Task: estimate the DFT (r2SCAN) result for AlAs (001) contacted by VPt.
Answer: interface energy per unit area 0.80 J/m²

Q: What does DFT (r2SCAN) give for InAlP2 (110) contacted by K?
A: The interface energy per unit area is -0.05 J/m².

Q: What does DFT (r2SCAN) give for 4H-SiC (000-1) contacted by RhBi?
A: The interface energy per unit area is 0.95 J/m².

Q: What does DFT (r2SCAN) give for AlGaSb2 (001) contacted by WB?
A: The interface energy per unit area is 1.38 J/m².

Task: estimate the DFT (r2SCAN) result for AlGaSb2 (001) contacted by Hf5Sn3.
Answer: interface energy per unit area 0.54 J/m²

Q: What does DFT (r2SCAN) give for AlGaN2 (000-1) contacted by Pd2Ge?
A: The interface energy per unit area is 2.19 J/m².

Q: What does DFT (r2SCAN) give for c-BN (001) contacted by TiGa3?
A: The interface energy per unit area is 3.26 J/m².

Task: estimate the DFT (r2SCAN) result for WIr on SiGe(001).
Answer: interface energy per unit area 0.38 J/m²

Q: What does DFT (r2SCAN) give for 4H-SiC (0001) contacted by ErAs?
A: The interface energy per unit area is 2.07 J/m².

Q: What does DFT (r2SCAN) give for Ga2AsP (001) contacted by TiAl2?
A: The interface energy per unit area is 0.79 J/m².

Task: estimate the DFT (r2SCAN) result for diamond (111) contacted by Ti2Ga3.
Answer: interface energy per unit area 2.86 J/m²

Q: What does DFT (r2SCAN) give for Si (110) contacted by Sc5Si3, with Sb segregated at the interface?
A: The interface energy per unit area is 0.72 J/m².

Q: What does DFT (r2SCAN) give for VB on diamond(110)?
A: The interface energy per unit area is 4.37 J/m².

Q: What does DFT (r2SCAN) give for Si (100) contacted by α-FeSi2, with Sc segregated at the interface?
A: The interface energy per unit area is 0.67 J/m².

Q: What does DFT (r2SCAN) give for Ge (100) contacted by Rh?
A: The interface energy per unit area is -1.29 J/m².

Q: What does DFT (r2SCAN) give for TiRh3 on InP(001)?
A: The interface energy per unit area is -0.22 J/m².

Task: estimate the DFT (r2SCAN) result for ZnO (10-10) contacted by Ti3Rh5.
Answer: interface energy per unit area 0.20 J/m²

Task: estimate the DFT (r2SCAN) result for Ge (110) contacted by YSb.
Answer: interface energy per unit area 0.73 J/m²